Calculated properties

Compound  Symmetry  System  Functional  Result
Fe2CuKO4  C2  -  r2SCAN  mass per unit volume 3.64 g cm⁻³; energy relative to competing phases 33 meV per atom; atomization energy per atom 4.67 eV per atom
spinel CdGa2O4  Fd-3m  -  r2SCAN, averaged at 300 K  average hole effective mass 1.72 mₑ
Pd3Nb  I4/mmm  with the lattice vectors of NbNi3  PBEsol+SOC  average DOS within approximately ±0.2 eV of the Fermi level 0.373 states/eV per atom; average Fermi velocity 5.509 10⁵ m/s
Ni4SiSe  I4/mmm  -  r2SCAN+rVV10  mass per unit volume 7.45 g cm⁻³; atomization energy per atom 4.96 eV per atom; electronic DOS g(E_F) 0.402 per eV per atom